Computed values

compound  space group  method  result
thallium bismuth disulfide  #166  r2SCAN+rVV10  formation energy -0.50 eV per atom
IrO9P3  #9  DFT (r2SCAN)  shear modulus 41 GPa; Young's modulus 102 GPa